| Crystal | Space group | Theory | Result |
|---|---|---|---|
| PtCoGeSi | P2_1, monoclinic | DFT-PBE | volume of the conventional unit cell (Z = 2) 113.2 Å³ |
| WRe2S5Te | P3m1 | DFT (LDA) | volume of the conventional unit cell 161.2 Å³; number of formula units Z 1 |
| HfMoSn | I4mm | DFT-PBEsol | volume of the conventional unit cell (Z = 2) 112.7 Å³ |
| BiLi4K2As | Pmm2, orthorhombic | Hartree-Fock | volume of the conventional unit cell 229.2 Å³; number of formula units Z 1 |
| rhombohedral BiAlO3 | R3c | vdW-DF2 | volume of the conventional unit cell (hexagonal axes, 30 atoms) 364.9 Å³ |
| Ge2As2Te5 | P-3m1, trigonal | rev-vdW-DF2 | volume of the conventional unit cell (9 atoms) 248.6 Å³ |
| BiSbTe3 | C2/m | PBE+D3 | volume of the conventional unit cell 683.8 Å³; number of formula units Z 4 |
| TiNF (titanium nitride fluoride) | Pbcm, orthorhombic | r2SCAN+rVV10 | volume of the conventional unit cell (Z = 4) 123.5 Å³ |
| MgZnO2 | P3m1 | DFT-PBEsol | volume of the conventional unit cell 142.0 Å³; number of atoms in the cell 12 |
| Sn5AlCa | C2/m, monoclinic | DFT-r2SCAN | volume of the conventional unit cell (Z = 4) 875.8 Å³ |
| NaLi5At6 | C2/m | r2SCAN+rVV10 | volume of the conventional unit cell (Z = 2) 729.4 Å³ |
| Ir2Ga5 | C2/c | DFT-r2SCAN | volume of the conventional unit cell 453.7 Å³; number of atoms in the cell 28 |